{"compound": "monoclinic CN₅Ti₆", "space_group": "#12", "method": "r²SCAN", "volume of the unit cell (Z = 2) [Å³]": 231.2, "volume per atom [Å³]": 9.633}